Calculated properties

## In5Sb4Bi (R3m)
PBEsol results
unit cell volume (hexagonal axes, Z = 3): 1059 Å³

## pyrite-type NiSe2 (Pa-3)
r²SCAN+D4 results
unit cell volume: 216.2 Å³
number of atoms in the cell: 12